Calculated properties

a-HfO$_{2}$–Al$_{2}$O$_{3}$–La$_{2}$O$_{3}$–ZrO$_{2}$ (45.2 mol% HfO$_{2}$, 19.9 mol% Al$_{2}$O$_{3}$, 17.1 mol% La$_{2}$O$_{3}$, 17.8 mol% ZrO$_{2}$) was studied in r2SCAN+rVV10 (remark: a learned potential made the glass), where its vibrational entropy at 300 K equals 2.39 k_B per atom and its vibrational zero-point energy equals 69.6 meV atom⁻¹.
Co$_{55}$Zr$_{15}$B$_{5}$P$_{25}$ amorphous alloy (at.%) was studied in r2SCAN meta-GGA (remark: a learned potential made the glass), where its vibrational entropy at 300 K equals 3.21 k_B per atom and its vibrational zero-point energy equals 44.4 meV atom⁻¹.
Sc4P3S in Pm-3m was studied in DFT (PBEsol), where its mean coefficient of linear thermal expansion at room temperature equals 9.819 ppm/°C, its Grüneisen constant γ at room temperature equals 1.527, its heat capacity at room temperature under constant pressure equals 179.76 J/(mol K) and its standard entropy at 298.15 K equals 185.28 J/(mol K).
Y5Co2O12 in P1 was studied in r2SCAN+U, where its vibrational entropy at 50 K equals 13 J/(mol K), its vibrational entropy at 100 K equals 65 J/(mol K), its vibrational entropy at 200 K equals 201 J/(mol K), its vibrational entropy at 298 K equals 332 J/(mol K), its vibrational entropy at 600 K equals 618 J/(mol K) and its vibrational entropy at 1000 K equals 849 J/(mol K).
Within r2SCAN meta-GGA, Eu$_{5}$Ta$_{4}$O$_{15}$ in P$\bar{3}$m1 is found to have an energy above the convex hull of 25 meV atom⁻¹, a cohesive energy (E$_{coh}$) of 6.84 eV atom⁻¹, an electronic DOS g(E$_{F}$) of 0.23 per eV per atom, a bare linear specific-heat coefficient γ$_{b}$ of 13.0 mJ/(mol K²), a ρ$_{calc}$ of 9.06 g/cm³ and an E$_{form}$ (SOC) of -3.277 eV atom⁻¹.
Within PBEsol+DMFT, Mo$_{3}$Co$_{3}$Pt$_{2}$ in Pmm2 is found to have a Sommerfeld coefficient γ of 71.144 mJ/(mol K²).
PtTiO$_{4}$ in Cmmm was studied in r2SCAN+U, quasi-harmonic to first order, at constant pressure, with the electrons' part, if any, where its C$_{p}$(300 K) from r2SCAN+U equals 109.2 J/(mol K).
Within r2SCAN meta-GGA, Mn$_{2}$Co$_{4}$Ga$_{2}$C in I4/mmm is found to have an energy above the convex hull of 37 meV atom⁻¹, a cohesive energy (E$_{coh}$) of 4.46 eV atom⁻¹, an electronic DOS g(E$_{F}$) of 0.20 per eV per atom, a bare linear specific-heat coefficient γ$_{b}$ of 4.23 mJ/(mol K²) and a ρ$_{calc}$ of 8.16 g/cm³.
La$_{3}$RuBi in P6$_{3}$/mmc was studied in r2SCAN+rVV10, where its energy above the convex hull equals 59 meV atom⁻¹, its cohesive energy (E$_{coh}$) equals 5.06 eV atom⁻¹, its electronic DOS g(E$_{F}$) equals 0.85 per eV per atom, its bare linear specific-heat coefficient γ$_{b}$ equals 10.00 mJ/(mol K²), its ρ$_{calc}$ equals 8.09 g/cm³ and its E$_{form}$ (SOC) equals -0.660 eV atom⁻¹.
Ti$_{3}$TaC in Pm$\bar{3}$m was studied in PBEsol+DMFT, where its Sommerfeld coefficient γ equals 12.295 mJ/(mol K²).
Sr2SSe in R-3m was studied in DFT (PBEsol), where its standard entropy at 298.15 K equals 149.04 J/(mol K).
Within r2SCAN meta-GGA, SrAu$_{2}$Zn$_{2}$In in P$\bar{3}$m1 is found to have an energy above the convex hull of 47 meV atom⁻¹, a cohesive energy (E$_{coh}$) of 2.81 eV atom⁻¹, an electronic DOS g(E$_{F}$) of 0.34 per eV per atom, a bare linear specific-heat coefficient γ$_{b}$ of 4.80 mJ/(mol K²), a ρ$_{calc}$ of 9.31 g/cm³ and an E$_{form}$ (SOC) of -0.484 eV atom⁻¹.
Ba2TiO3(TeO3) in R3 was studied in r2SCAN meta-GGA, where its Cv (T = 50 K) equals 59 J/(mol K), its Cv (T = 100 K) equals 118 J/(mol K), its Cv (T = 200 K) equals 180 J/(mol K), its Cv (T = 298 K) equals 209 J/(mol K), its Cv (T = 600 K) equals 237 J/(mol K) and its Cv (T = 1000 K) equals 245 J/(mol K).
SrCaGe in Pnma was studied in r2SCAN meta-GGA, where its vibrational entropy at 50 K equals 16.2 J/(mol K), its vibrational entropy at 100 K equals 47.1 J/(mol K), its vibrational entropy at 200 K equals 91.5 J/(mol K), its vibrational entropy at 298 K equals 120.0 J/(mol K), its vibrational entropy at 600 K equals 171.3 J/(mol K) and its vibrational entropy at 1000 K equals 209.4 J/(mol K).
Within PBEsol+DMFT, IrRhCo8 in P2/m (1 + 1 superlattice) is found to have a Sommerfeld coefficient γ of 107.3 mJ/(mol K²).
Within r2SCAN+rVV10, harmonic, at constant volume, rock-salt strontium selenide (SrSe) in Fm$\bar{3}$m is found to have an isochoric heat capacity at 298 K from r2SCAN harmonic lattice dynamics of 48.4 J/(mol K).
Within r2SCAN meta-GGA, Sr3ErRhO6 in R-3c is found to have a vibrational entropy at 50 K of 16 J/(mol K), a vibrational entropy at 100 K of 66 J/(mol K), a vibrational entropy at 200 K of 169 J/(mol K), a vibrational entropy at 298 K of 253 J/(mol K), a vibrational entropy at 600 K of 426 J/(mol K) and a vibrational entropy at 1000 K of 562 J/(mol K).
Within PBEsol+DMFT at 600 K with a fixed double counting, Ta$_{3}$CoAl$_{2}$C in Fd$\bar{3}$m is found to have a proportion of states on the magnetic ions at the poorer edge of the DMFT band gap, defined as 0 if the gap is absent or set by a broad band of 0.00 % and an electronic heat capacity coefficient by DMFT of 7.98 mJ/(mol K²).
Rh$_{2}$PdZn$_{3}$ in P4/mmm (+0.5% equibiaxial strain in (100)) was studied in PBEsol+DMFT, where its Sommerfeld coefficient γ equals 5.820 mJ/(mol K²).
Within PBEsol+DMFT, Ni$_{6}$AgSb in P$\bar{6}$m2 (using the Ni$_{6}$InSb cell parameters) is found to have a Sommerfeld coefficient γ of 52.008 mJ/(mol K²).
InAlO3 in R-3 was studied in r2SCAN meta-GGA, where its Cv (T = 50 K) equals 8.5 J/(mol K), its Cv (T = 100 K) equals 28.0 J/(mol K), its Cv (T = 200 K) equals 67.0 J/(mol K), its Cv (T = 298 K) equals 90.0 J/(mol K), its Cv (T = 600 K) equals 114.0 J/(mol K) and its Cv (T = 1000 K) equals 120.5 J/(mol K).
Ag-substituted Au$_{3}$In (5 of 18 Au sites) was studied in r2SCAN meta-GGA, where its reaction volume change ΔV/V$_{0}$ (elements → compound) equals -6.55 %, its formation enthalpy ΔH$_{f}$ equals -0.1534 eV/atom and its E$_{hull}$ (compound itself excluded from the hull) equals -0.0133 eV/atom.
W$_{2}$Mo$_{9}$ in C2/m was studied in r2SCAN meta-GGA, where its energy above the convex hull equals 2 meV atom⁻¹, its cohesive energy (E$_{coh}$) equals 6.06 eV atom⁻¹, its electronic DOS g(E$_{F}$) equals 0.52 per eV per atom, its bare linear specific-heat coefficient γ$_{b}$ equals 13.4 mJ/(mol K²), its ρ$_{calc}$ equals 11.85 g/cm³ and its E$_{form}$ (SOC) equals 0.003 eV atom⁻¹.
Ni$_{8}$RuRh$_{2}$ in C2/m was studied in r2SCAN meta-GGA, where its energy above the convex hull equals 41 meV atom⁻¹, its cohesive energy (E$_{coh}$) equals 4.91 eV atom⁻¹, its electronic DOS g(E$_{F}$) equals 1.00 per eV per atom, its bare linear specific-heat coefficient γ$_{b}$ equals 26.0 mJ/(mol K²) and its ρ$_{calc}$ equals 10.1 g/cm³.